Calculated properties

Crystal  Space group  System  Theory  Solution energy E_sol of the solute [eV]  E_sol(dopant) at the solubility limit [eV]  Solute misfit volume ΔV [Å³]  Binding energy of the impurity-vacancy pair [eV]
V15MoC8  Cm  dilute Mo solute  r²SCAN  0.33  0.39  2.7  0.25